Computed values

MgTiGe2O7 (No. 5) by GGA-PBEsol => cell volume V (Z = 2) 256.3 Å³, volume per atom 11.65 Å³
CaHg4S3Te2 (No. 160) by GGA-PBEsol => cell volume V (hexagonal axes) 896.1 Å³, number of formula units Z 3
rhombohedral WS2 by r2SCAN+rVV10 => cell volume V (hexagonal axes, 9 atoms) 163.1 Å³
Fe2CuNi (No. 123) by GGA-PBE => cell volume V (Z = 1) 46.92 Å³
WMo3S4Se4 (No. 156) by PBE+D3(BJ) => cell volume V 222.1 Å³, number of atoms in the cell 12
NdSc3O8 (No. 8) by PBEsol+U => cell volume V 273.3 Å³, number of atoms in the cell 24
CdSbI (P21/m) by DFT-LDA => cell volume V 214.8 Å³, number of formula units Z 2
NaGaP2Se6 (No. 163) by r2SCAN+rVV10 => cell volume V (20 atoms) 487.0 Å³, volume per atom 24.35 Å³
Li2Tl2GeTe4 (No. 42) by r2SCAN+rVV10 => cell volume V 1045 Å³, number of atoms in the cell 36
SrAgO2 (No. 123) by SevenNet-l3i5 (machine-learned potential) => cell volume V 62.06 Å³, number of formula units Z 1, volume per atom 15.52 Å³
Sc2GeSnO7 (No. 8) by GGA-PBE => cell volume V (22 atoms) 303.6 Å³, volume per atom 13.80 Å³
TiPt3Si4 (No. 6) by PET-OMAD-S (machine-learned potential) => cell volume V 119.8 Å³, number of formula units Z 1